DFT results

intermetallic FeCoPt6 [Fm-3m, #225], 1 + 1 superlattice by GGA-PBEsol → D_calc 18.83 g cm⁻³, average nearest-neighbour interatomic distance 2.716 Å, lattice constant a 7.682 Å, mean nearest-neighbour (NN) distance of iron for a coordination number of 12 2.716 Å, mean nearest-neighbour (NN) distance of cobalt for a coordination number of 12 2.716 Å
Al2SnS4 (aluminum tin sulfide) [Cccm, #66], p-type transport by r2SCAN+SOC → maximum PF/τ at 300 K with a Seebeck coefficient of at least 100 μV/K in magnitude 7.3 ×10¹⁰ W/(m K² s)